Simulation summary

[r2SCAN] SrPtZn11 (#12): energy above hull = 70 meV/atom, cohesive energy = 2.07 eV/atom, states at Fermi level = 0.33 per eV per atom, unenhanced Sommerfeld coefficient = 10.1 mJ/(mol K²), density = 8.00 g/cm³, formation energy with spin-orbit coupling = -0.241 eV/atom
[r2SCAN] Dy3Pd2Ga9 (#71): energy above hull = 0.0 meV/atom, states at Fermi level = 0.17 per eV per atom, unenhanced Sommerfeld coefficient = 5.7 mJ/(mol K²), density = 8.83 g/cm³
[r2SCAN] CoPdPt2 (#123): energy above hull = 0.0 meV/atom, cohesive energy = 5.18 eV/atom, states at Fermi level = 0.81 per eV per atom, unenhanced Sommerfeld coefficient = 7.60 mJ/(mol K²), density = 16.23 g/cm³, formation energy with spin-orbit coupling = -0.123 eV/atom
[r2SCAN] TiW4 (C2/m): energy above hull = 28 meV/atom, cohesive energy = 7.37 eV/atom, states at Fermi level = 0.55 per eV per atom, unenhanced Sommerfeld coefficient = 6.45 mJ/(mol K²), density = 16.4 g/cm³, formation energy with spin-orbit coupling = -0.044 eV/atom
[r2SCAN] ScMn4Si2 (#65): energy above hull = 81 meV/atom, cohesive energy = 4.13 eV/atom, states at Fermi level = 0.35 per eV per atom, unenhanced Sommerfeld coefficient = 5.74 mJ/(mol K²), density = 5.21 g/cm³
[r2SCAN] BaPdAu2In4 (#166): energy above hull = 109 meV/atom, cohesive energy = 3.32 eV/atom, states at Fermi level = 0.48 per eV per atom, unenhanced Sommerfeld coefficient = 9.04 mJ/(mol K²), density = 8.96 g/cm³, formation energy with spin-orbit coupling = -0.491 eV/atom
[r2SCAN] LaAuAs (#156): energy above hull = 108 meV/atom, cohesive energy = 4.52 eV/atom, states at Fermi level = 0.51 per eV per atom, unenhanced Sommerfeld coefficient = 3.60 mJ/(mol K²), density = 9.45 g/cm³, formation energy with spin-orbit coupling = -1.137 eV/atom
[r2SCAN] ScRhAs (#62): energy above hull = 5 meV/atom, cohesive energy = 5.32 eV/atom, states at Fermi level = 0.73 per eV per atom, unenhanced Sommerfeld coefficient = 5.16 mJ/(mol K²), density = 7.53 g/cm³
[r2SCAN+rVV10] Sb3As (#25): energy above hull = 35 meV/atom, cohesive energy = 2.83 eV/atom, states at Fermi level = 0.09 per eV per atom, unenhanced Sommerfeld coefficient = 0.80 mJ/(mol K²), density = 6.46 g/cm³, formation energy with spin-orbit coupling = 0.031 eV/atom
[r2SCAN] V5Ge3B (#193): energy above hull = 9 meV/atom, cohesive energy = 5.08 eV/atom, states at Fermi level = 0.46 per eV per atom, unenhanced Sommerfeld coefficient = 9.72 mJ/(mol K²), density = 7.01 g/cm³
[r2SCAN] HfSe (#109): energy above hull = 30 meV/atom, cohesive energy = 5.75 eV/atom, states at Fermi level = 0.012 per eV per atom, unenhanced Sommerfeld coefficient = 0.06 mJ/(mol K²), density = 11.05 g/cm³, formation energy with spin-orbit coupling = -1.298 eV/atom
[r2SCAN] Sr7Au3 (#186): energy above hull = 0.0 meV/atom, cohesive energy = 2.82 eV/atom, states at Fermi level = 0.70 per eV per atom, unenhanced Sommerfeld coefficient = 16.6 mJ/(mol K²), density = 5.19 g/cm³, formation energy with spin-orbit coupling = -0.540 eV/atom